Computed values

r2SCAN+rVV10 gives In₀.₇₆Ga₀.₂₄O₁.₅ glass (remark: a learned potential made the glass) a density of 6.542 g/cm³, a Young's modulus of 107.820 GPa, a mean coordination of the cations of 5.417, a mean bond length of 2.111 Å and a formation energy of -1.824 eV/atom.
r2SCAN gives ordered Mg₀.₅Cd₀.₅Se₀.₂₅S₀.₇₅ [R3m] a density of 3.75 g/cm³, an energy above competing phases of 33 meV/atom and a cohesive energy of 3.32 eV/atom.
r2SCAN predicts that MgSO4 [Pnma] has a density of 2.93 g/cm³, an energy above competing phases of 5 meV/atom and a cohesive energy of 4.79 eV/atom. In experiments on MgSO4 (phase not stated), the density is 2.96 g/cm³ and the cohesive energy is 2708.1 kJ/mol (298.15 K, atomisation enthalpy at 298 K).
r2SCAN predicts that C3 Cr5 Mg2 [R3m] has a density of 4.56 g/cm³, an energy above competing phases of 77 meV/atom, a cohesive energy of 4.30 eV/atom and a states at Fermi level of 0.47 per eV per atom.
r2SCAN+rVV10 gives Ca2N [Fd-3m] a density of 2.29 g/cm³, an energy above competing phases of 14 meV/atom, a cohesive energy of 3.99 eV/atom and a states at Fermi level of 0.06 per eV per atom.
r2SCAN+rVV10 predicts that Al₀.₇₈Si₀.₂₂O₁.₆₁ glass (remark: a learned potential made the glass) has a density of 3.030 g/cm³, a Young's modulus of 129.615 GPa, a mean coordination of the cations of 4.481, a mean bond length of 1.780 Å and a formation energy of -3.140 eV/atom.
r2SCAN predicts that In4 La4 O11 [P1] has a density of 7.06 g/cm³, an energy above competing phases of 90 meV/atom and a cohesive energy of 5.66 eV/atom.
r2SCAN+U gives Np1 O6 Ti2 [C2/m] a density of 6.37 g/cm³ and an energy above competing phases of -12 meV/atom.